YAu6In [Pmm2]
functional: DFT (r2SCAN)
DOS at the Fermi level: 0.32 per eV per atom

GaAlSn [F-43m, no. 216]
functional: DFT (r2SCAN)
V/N: 23.1 Å3/atom